Simulation summary

[PW91] cubic Ca3Ag (Pm-3m) (remark: doubtful: it includes the strain energy of another functional's geometry): ΔE_mix vs. Fm-3m Ca and Fm-3m Ag = -33.08 meV per atom